monoclinic K2Sn2Se5 (C2/c, no. 15) by r²SCAN+rVV10 -> electron effective mass mn* (density of states) 0.87 m_0, NC (300 K) 2e+19 cm⁻³, energy separation to the next conduction band 0.03 eV, hole effective mass 1.2 m_0, hole density-of-states effective mass 1.8 m_0, effective density of states in the valence band at 300 K 5.9e+19 cm⁻³
monoclinic InAlCl6 (C2, no. 5) by HSE06+BSE -> binding energy Eb of the lowest-energy direct exciton 1.296 eV, spectral position of the lowest-energy bright exciton 4.292 eV, photon energy at which the absorption coefficient reaches 10 μm⁻¹ 4.244 eV, reflectance R at λ = 589 nm 10.08 %, index of refraction n for 589 nm light 1.930
Ba3Ti2S7 (I4/mmm), on the lattice of Ba3Hf2S7 by DFT-r2SCAN -> average nearest-neighbor distance 2.680 Å, mean Ti-site bond distance (CN = 6) 2.479 Å
tetragonal Sr3CaZr4O12 (P-42m, no. 111) by TM -> heat of formation -3.40 eV/atom
trigonal La3Co2ScO9 (P-3m1, no. 164) by r²SCAN+U -> NN Co–O separation 1.85 Å, NN Sc–O separation 2.02 Å, NN La–O separation 2.63 Å
monoclinic Bi6HfO8(PO4)2 (C2, no. 5), N_O, site 2b at 0 0.76 0.5 by r²SCAN with HSE06 band edges (remark: further charges may be stable) -> ZPL energy for electron capture by the 0 charge state 2.90 eV, dFC (electron capture, initial charge state 0) 0.78 eV, ⟨ħω⟩ (e⁻ capture, initial q = 0) 48 meV, lower bound on the electron–phonon coupling strength (Huang–Rhys S) for electron capture at defect charge 0 16.1, vertical emission energy for radiative electron capture by the 0 state 2.13 eV
tetragonal Mn4FePtNi4 (P4mm, no. 99) by AM05 (remark: doubtful: it includes the strain energy of another functional's geometry) -> heat of formation 0.06 eV/atom
hexagonal Co3GaSn2 (P6/mmm, no. 191), (20-21)-oriented surface by DFT-r2SCAN -> γ_surf 1.18 J/m2
triclinic Rb3Pr3P4S16 (P-1, no. 2), Rb_Pr, site 2i at 0.26 0.72 0.26 by r²SCAN+rVV10 with HSE06 band edges -> ZPL energy for electron capture by the -1 charge state 2.00 eV, dFC (electron capture, initial charge state -1) 0.70 eV, ⟨ħω⟩ (e⁻ capture, initial q = -1) 39 meV, lower bound on the electron–phonon coupling strength (Huang–Rhys S) for electron capture at defect charge -1 17.6, classical electron capture barrier for charge state -1 0.62 eV, vertical emission energy for radiative electron capture by the -1 state 1.31 eV
monoclinic Ta2V2C3 (C2/m, no. 12), (2 0 1)-oriented surface by DFT-r2SCAN -> γ_surf 2.31 J/m2
Zr3TiIn2 (Cmmm) by DFT-r2SCAN -> electric field gradient Vzz at Ti 2.23 ×10²¹ V/m², Ti quadrupolar asymmetry parameter ηQ 0.37, Ti NQCC (absolute value) 13.3 MHz, highest NQR transition frequency for Ti 2.81 MHz
Ba3Cu2Ga3 (C2/m) by DFT-r2SCAN -> stiffness matrix element C11 52.4 GPa, stiffness matrix element C12 26.9 GPa, stiffness matrix element C13 13.4 GPa, stiffness matrix element C22 78.3 GPa, stiffness matrix element C23 16.5 GPa, stiffness matrix element C33 56.9 GPa
1212-type TlSr2YCu2O7 by r²SCAN shifted to the HSE06 gap -> n(E ⊥ c) at 589 nm 2.61, refractive index for 589 nm light polarised parallel to the c-axis 2.39
triclinic C9H14Br2O2 (P-1, no. 2) by r²SCAN+rVV10 -> NN C–H separation 1.09 Å, NN C–O separation 1.42 Å, NN C–Br separation 1.98 Å
orthorhombic FePdPt2O6 (Cmmm, no. 65) by r²SCAN+U -> NN Pd–O separation 1.97 Å, NN Pt–O separation 2.01 Å, NN Fe–O separation 2.19 Å
tetragonal Mo2Rh (I4/mmm, no. 139) by DFT-r2SCAN -> Re εr at 633 nm wavelength -1.1, dielectric loss factor ε″ at 633 nm wavelength 40
Ge8Se7S (P-1) by r²SCAN+rVV10 -> distance to the convex hull 30 meV per atom, cohesive energy per atom 3.62 eV/atom, mass per unit volume 5.18 g/cm^3
hexagonal TaGeSe2 (P63/mmc, no. 194) by DFT-PBEsol -> heat of formation -0.50 eV/atom
tellurium occupying Ge or Si lattice sites at the interface of germanium on (110)-oriented silicon, 0.8×10¹⁴ per cm² by DFT-r2SCAN -> E_seg (from bulk Si) -0.16 eV, E_seg (from bulk Ge) 0.05 eV
cubic W3Ge (Pm-3n, no. 223) by DFT-r2SCAN -> average Bader volume per W atom 15.5 Å^3, average Bader volume per Ge atom 14.5 Å^3
Cs2KGa3F12 (R-3m) by DFT-r2SCAN -> 5p orbital population per Cs atom (occupied states) 5.9, occupied Cs 5p band center relative to the valence band maximum -4.03 eV, 3p orbital population per K atom (occupied states) 6.0, occupied K 3p band center relative to the valence band maximum -8.80 eV, 4s orbital population per Ga atom (occupied states) 0.4, occupied Ga 4s band center relative to the valence band maximum -4.99 eV
orthorhombic InSn (Cmmm, no. 65) by DFT-r2SCAN -> density of states at the Fermi energy 0.48 per eV per atom
trigonal Ga12PoS11 (P31m, no. 157) by HSE06+D3 -> mean atomic volume 21.8 A^3/atom
orthorhombic CoSn2O5 (Cmcm, no. 63) by r²SCAN+U -> average Co Bader charge 1.42 e, average Sn Bader charge 2.57 e, average O Bader charge -1.31 e
orthorhombic CsRbTe3 (Cmc21, no. 36) by PET-OMAD-S (machine-learned potential) -> heat of formation -0.73 eV/atom
orthorhombic Fr2ZrAg2Po4 (C222, no. 21) by r²SCAN+rVV10 -> average Bader volume per Fr atom 43.9 Å^3, average Bader volume per Zr atom 18.0 Å^3, average Bader volume per Ag atom 26.0 Å^3, average Bader volume per Po atom 48.6 Å^3
monoclinic CsPb(BF4)3 (Cm, no. 8) by DFT-r2SCAN -> 5p orbital population per Cs atom (occupied states) 6.0, occupied Cs 5p band center relative to the valence band maximum -3.88 eV, 6s orbital population per Pb atom (occupied states) 1.9, occupied Pb 6s band center relative to the valence band maximum -3.20 eV, 6p orbital population per Pb atom (occupied states) 0.6, occupied Pb 6p band center relative to the valence band maximum -2.89 eV
tetragonal YNiAuSi2 (I-4m2, no. 119) by DFT-r2SCAN -> yttrium 4d density of states at the Fermi energy per eV per yttrium atom 0.44, nickel 3d density of states at the Fermi energy per eV per nickel atom 0.55, gold 5d density of states at the Fermi energy per eV per gold atom 0.10, silicon 3p density of states at the Fermi energy per eV per silicon atom 0.22
monoclinic TlMgRuF6 (Cm, no. 8) by r²SCAN shifted to the HSE06 gap -> computed absorption onset relative to the band gap 0.01 eV, threshold energy for direct absorption of 10 per micrometer 2.95 eV, α_direct at λ = 589 nm 0.00 per μm, limiting efficiency of a 0.5-micrometre-thick solar cell based on the direct absorption spectrum 5.1 %
cubic Ba2PdInO6 (Fm-3m, no. 225) by DFT-r2SCAN -> highest NQR transition frequency for O 2.71 MHz
tetragonal In2BiSb (P-4m2, no. 115) by r²SCAN+rVV10 -> indium 5s density of states at the Fermi energy per eV per indium atom 0.00, indium 5p density of states at the Fermi energy per eV per indium atom 0.001, bismuth 6s density of states at the Fermi energy per eV per bismuth atom 0.00, bismuth 6p density of states at the Fermi energy per eV per bismuth atom 0.008, antimony 5s density of states at the Fermi energy per eV per antimony atom 0.00, antimony 5p density of states at the Fermi energy per eV per antimony atom 0.007
orthorhombic La2EuPt3Pb3 (Amm2, no. 38) by DFT-r2SCAN -> electric field gradient Vzz at La -4.44 ×10²¹ V/m², La NQCC (absolute value) 22.1 MHz, highest NQR transition frequency for La 4.72 MHz, electric field gradient Vzz at Eu 2.73 ×10²¹ V/m²